DFT results

We ran r²SCAN with HSE06 band edges on an Ir vacancy defect in Ir<sub>3</sub>Ta<sub>2</sub>MgSb<sub>3</sub> (No. 9) (site 4a at 0.36 0.41 0.11) and found that its zero phonon line (hole capture at charge 0) is 1.30 eV, its relaxation energy (hole capture at charge 0) is 0.11 eV, its emission peak if radiative (hole capture at charge 0) is 1.20 eV and its emission width at 300 K (hole capture at charge 0) is 0.17 eV.